DFT results

We ran the RPA on formation and cohesion (on r²SCAN's orbitals) on Sn₃NaTe₄ in Cmmm, no. 65 and found that its E_coh (RPA) is 2.90 eV per atom.

When Cr₂MnO₄ in Fd3̄m, no. 227 is calculated with the RPA on formation and cohesion (on r²SCAN's orbitals), the E_coh (RPA) is 5.06 eV per atom.

When B2S2O9 in C2 is calculated with the RPA on formation and cohesion (on r²SCAN's orbitals), the E_coh (RPA) is 4.70 eV per atom and the formation energy E_f at the RPA level is -1.72 eV per atom.

We ran the RPA on formation and cohesion (on r²SCAN's orbitals) on LiPN2 in I-42d and found that its E_coh (RPA) is 4.43 eV per atom and its formation energy E_f at the RPA level is -0.85 eV per atom.

When As in I4̄3m, no. 217 is calculated with the RPA on formation and cohesion (on r²SCAN's orbitals), the E_coh (RPA) is 2.62 eV per atom and the formation energy E_f at the RPA level is 0.20 eV per atom. In experiments on As (R-3m), the cohesive energy is 302.5 kJ/mol (enthalpy of atomisation). In experiments on As (yellow), the formation enthalpy is 3.53 kcal/mol (298 K, relative to gray As).

We ran the RPA on formation and cohesion (on r²SCAN's orbitals) on L21 AlHfCo₂ and found that its E_coh (RPA) is 4.95 eV per atom.